Simulation summary

With r2SCAN+rVV10 shifted to the HSE06 gap, we obtain for triclinic C9H15BN8 in P-1 an optical absorption edge at 1 μm⁻¹ (direct transitions only) of 5.92 eV, a computed absorption onset relative to the band gap of 0.05 eV, an optical absorption edge at 10 μm⁻¹ (direct transitions only) of 5.93 eV, an optical absorption coefficient for vertical transitions at a wavelength of 589 nm of 0.00 per μm and a limiting efficiency of a 0.5-micrometre-thick solar cell based on the direct absorption spectrum of 0.0 %. With r2SCAN, we obtain for hexagonal PrIr3B2 in P6/mmm a real part of the dielectric function at 633 nm of 5.7 and an Im(ε) at 633 nm of 27. Calculations on triclinic C26H18N4 in P-1 with r2SCAN+rVV10 yield a bulk modulus divided by modulus of rigidity of 2.09, a longitudinal acoustic velocity of 3.78 km/s, a transverse acoustic velocity of 2.04 km/s, an average elastic wave velocity v_m of 2.28 km/s, a θ_Debye of 319 K and a minimum lattice thermal conductivity of 0.97 W/(m K). With HSE06, we obtain for a platinum substitutional on tantalum (Pt_Ta) in non-crystalline O71.43Ta28.57 (site-to-site average) (remark: this method failed its lab check; a learned potential made the glass) an effective correlation energy U for charge state -1 of 1.73 eV, an effective correlation energy U for charge state -2 of -0.24 eV and an effective correlation energy U for charge state -3 of 1.55 eV. With r2SCAN+rVV10 shifted to the HSE06 gap, we obtain for Rb2Er2ZrS6 in C2/m a static index of refraction (electronic only) of 2.23, an optical dielectric constant of 4.98, a refractive index at 589 nm of 2.37, a long-wavelength refractive-index anisotropy of 0.162, a 589 nm birefringence of 0.222 and an Abbe coefficient of 11. With r2SCAN, we obtain for orthorhombic Sc2ZrFe in Imm2 an average Bader charge of Sc of 1.18 e, an average Bader charge of Zr of -0.22 e and an average Bader charge of Fe of -2.14 e. With r2SCAN+U, we obtain for cubic CaBi4Cu3O12 in Im-3 an unsigned on-site spin magnetic moment (Cu, w/ SOC) of 0.61 μ_B. With r2SCAN+rVV10, we obtain for K2HgS2 in Pbcm a cell volume per atom of 29.7 Å³ per atom.